First-principles data

## NaCr4Tc(CO)20(C2HNF2)3(CN)F2 (space group P1)
r²SCAN+rVV10 results
elastic shear modulus: 5 GPa
E-modulus: 12 GPa

## LaAs$_2$P$_3$ (space group P2$_1$/m, No. 11)
DFT-r2SCAN results
elastic shear modulus: 29.0 GPa
E-modulus: 72.1 GPa
Poisson ratio: 0.24
D$_{calc}$: 4.70 g/cm^3
bulk modulus (K): 33.3 GPa
universal elastic anisotropy index: 3.2